DFT results

Compound	Method	Remark	Result
tetragonal AlInP2(001) [zincblende (100)] deposited on tetragonal HfO2(001)	r2SCAN+rVV10	-	work of separation 0.50 J/m²; shortest distance across 2.25 Å; interface dipole 0.05 eV
hexagonal CdSe(0001)A deposited on rhombohedral Zn2SiO4(21-31), lattice match 3	r2SCAN+rVV10	-	work of separation 0.859 J/m²; shortest distance across 2.22 Å; interface dipole -0.604 eV
cubic Pd(111) deposited on orthorhombic Al2TiO5(010)	r2SCAN+rVV10	this method failed a lab check: work of separation	work of separation 1.08 J/m²
cubic Co(111) deposited on tetragonal PbTiO3(100)	r2SCAN+rVV10	this method failed a lab check: work of separation	work of separation 1.70 J/m²
hexagonal Ti(10-10) deposited on tetragonal LuPO4(110)	r2SCAN+rVV10	this method failed a lab check: work of separation	work of separation 1.85 J/m²
tetragonal FeGa3(111) deposited on rhombohedral KErTe2(0001)	r2SCAN+rVV10	-	work of separation 0.65 J/m²; shortest distance across 2.77 Å; interface dipole 3.00 eV
tetragonal RbN3(101) deposited on tetragonal ZrSiO4(110)	r2SCAN+rVV10	-	work of separation 0.770 J/m²; shortest distance across 2.34 Å; interface dipole -1.49 eV
tetragonal ZrSiSe(001) deposited on cubic HfO2(111)	r2SCAN+rVV10	this method failed a lab check: work of separation	work of separation 0.34 J/m²
cubic Sc2O3(100) deposited on cubic PbS(100)	r2SCAN+rVV10	-	work of separation 0.81 J/m²; shortest distance across 2.24 Å; interface dipole -0.08 eV
Pmn21 TaIrTe4(001) on I4/mcm CuAl2(101)	r2SCAN+rVV10	-	work of separation 0.691 J/m²; shortest distance across 2.60 Å; contact potential -0.285 eV
orthorhombic P2O5(100) deposited on tetragonal AgGaTe2(110)	r2SCAN+rVV10	-	work of separation 0.129 J/m²; shortest distance across 3.07 Å; interface dipole -0.0247 eV
P6/mmm MgB2(10-10) on I-42d CuInSe2(101)	r2SCAN+rVV10	this method failed a lab check: work of separation	work of separation 1.41 J/m²
Pnma LaRhO3(110) on I41/amd BaCu2O2(100)	r2SCAN+rVV10	-	work of separation 1.59 J/m²; shortest distance across 1.97 Å; interface dipole 0.40 eV
hexagonal Al5C3N(0001) deposited on hexagonal BN(0001)	r2SCAN+rVV10	-	work of separation 0.373 J/m²; shortest distance across 3.41 Å; interface dipole 0.355 eV
Al3Sc(111) coating on B-ended ScB2(11−21) (aluminium diboride structure)	r2SCAN+rVV10	-	work of separation 3.35 J/m²; work of adhesion (at most twice the metal's surface energy) 3.00 J/m²; contact angle 0 degrees; spacing 1.48 Å
monoclinic ZrTe3(001) deposited on hexagonal BaAgP(11-20), lattice match 2	r2SCAN+rVV10	this method failed a lab check: work of separation	work of separation 0.850 J/m²
hexagonal Mg(0001) deposited on cubic LiTl(111)	r2SCAN+rVV10	-	work of separation 1.22 J/m²; shortest distance across 2.84 Å; contact potential 0.0636 eV
hexagonal PbI2(0001) [4H polytype] deposited on tetragonal CuBSe2(103)	r2SCAN+rVV10	-	work of separation 0.218 J/m²; shortest distance across 2.66 Å; interface dipole -0.469 eV
cubic NaF(100) deposited on tetragonal Sr4As2O(001)	r2SCAN+rVV10	-	work of separation 0.460 J/m²; shortest distance across 2.53 Å; interface dipole -1.04 eV
orthorhombic Ag3Sn(100) deposited on hexagonal Ru(0001), lattice match 2	r2SCAN+rVV10	-	work of separation 3.03 J/m²; shortest distance across 2.66 Å; contact potential -0.601 eV
orthorhombic Ca3GeO(001) deposited on tetragonal MgF2(110)	r2SCAN+rVV10	-	work of separation 0.87 J/m²; shortest distance across 2.34 Å; interface dipole -0.75 eV
rhombohedral Y2C(0001) deposited on hexagonal LaZn5(0001)	r2SCAN+rVV10	-	work of separation 2.65 J/m²; shortest distance across 2.89 Å; contact potential -0.71 eV
cubic TaC(100) deposited on cubic NbN(100)	r2SCAN+rVV10	-	work of separation 3.42 J/m²; shortest distance across 2.20 Å; contact potential 0.34 eV
orthorhombic Si2CN4(100) deposited on cubic LiI(110)	r2SCAN+rVV10	-	work of separation 0.51 J/m²; shortest distance across 1.96 Å; interface dipole -0.01 eV